DFT results

V3MnRu4 in Pmmm by r²SCAN => energy above hull 26 meV/atom, cohesive energy 5.62 eV/atom, states at Fermi level 0.68 per eV per atom, unenhanced Sommerfeld coefficient 12.72 mJ/(mol K²), density 9.46 g/cm³
Fe4Ga4SiGe in C2/m by PBEsol+DMFT (remark: not the ground state; doubtful: the result may owe much to the strain of another method's geometry) => electronic heat capacity coefficient γ 57.09 mJ/(mol K²)
VNi6Cu in P-6m2, hexagonal by r²SCAN => energy above hull 67 meV/atom, cohesive energy 4.61 eV/atom, states at Fermi level 0.80 per eV per atom, unenhanced Sommerfeld coefficient 15.04 mJ/(mol K²), density 9.00 g/cm³
FeCoB metallic glass (atomic ratio Fe:Co:B = 52:16:32) by r²SCAN (remark: a learned potential made the glass) => vibrational entropy at 300 K 2.66 k_B per atom, zero-point energy 56.4 meV/atom
Ni20Ga3B6 in Fm-3m by r²SCAN => energy above hull 0.0 meV/atom, cohesive energy 5.10 eV/atom, states at Fermi level 0.44 per eV per atom, unenhanced Sommerfeld coefficient 29.9 mJ/(mol K²), density 8.55 g/cm³
Sr4CaMg2 in R-3m, rhombohedral by r²SCAN => energy above hull 84 meV/atom, cohesive energy 1.78 eV/atom, states at Fermi level 1.13 per eV per atom, unenhanced Sommerfeld coefficient 18.55 mJ/(mol K²), density 2.43 g/cm³
ZrAgZnIn in Pmmm by r²SCAN => energy above hull 90 meV/atom, cohesive energy 3.32 eV/atom, states at Fermi level 0.64 per eV per atom, unenhanced Sommerfeld coefficient 6.04 mJ/(mol K²), density 8.25 g/cm³
Rb2PdAuF6 in Fm-3m, cubic by PBEsol+DMFT => electronic heat capacity coefficient γ 30.07 mJ/(mol K²)
Fe2Pt in I41/amd, tetragonal by r²SCAN => energy above hull 34 meV/atom, cohesive energy 5.22 eV/atom, states at Fermi level 0.64 per eV per atom, unenhanced Sommerfeld coefficient 4.53 mJ/(mol K²), density 12.69 g/cm³, formation energy with spin-orbit coupling -0.211 eV/atom
LaTiP2 in R-3m, rhombohedral by PBEsol+DMFT => electronic heat capacity coefficient γ 6.204 mJ/(mol K²)
Co2RhAl8 in Immm by r²SCAN => energy above hull 87 meV/atom, cohesive energy 4.40 eV/atom, states at Fermi level 0.21 per eV per atom, unenhanced Sommerfeld coefficient 5.4 mJ/(mol K²), density 4.78 g/cm³
1T-VTe2 in P-3m1 by PBEsol+DMFT => electronic heat capacity coefficient γ 18.690 mJ/(mol K²)
MoNi metallic glass (atomic ratio Mo:Ni = 65:35) by r²SCAN (remark: a learned potential made the glass) => vibrational entropy at 300 K 3.88 k_B per atom, zero-point energy 32.7 meV/atom
Ti2NbAu in P4/mmm, tetragonal by r²SCAN => energy above hull 80 meV/atom, cohesive energy 5.06 eV/atom, states at Fermi level 1.08 per eV per atom, unenhanced Sommerfeld coefficient 10.20 mJ/(mol K²), density 9.57 g/cm³, formation energy with spin-orbit coupling -0.282 eV/atom
Ti2ZnSb3 in P-4m2, tetragonal by r²SCAN => energy above hull 41 meV/atom, cohesive energy 3.45 eV/atom, states at Fermi level 0.55 per eV per atom, unenhanced Sommerfeld coefficient 7.86 mJ/(mol K²), density 7.21 g/cm³, formation energy with spin-orbit coupling -0.371 eV/atom
NbPt3 in P4/mmm by PET-OMAD-S (machine-learned potential) => lowest optical phonon at the zone centre (negative if imaginary) 78.91 cm⁻¹, mean linear thermal expansion coefficient at 300 K 8.626 10⁻⁶/K, mean Grüneisen parameter at 300 K 2.557, heat capacity at constant pressure at 300 K 97.88 J/(mol K), entropy at 298.15 K 150.92 J/(mol K)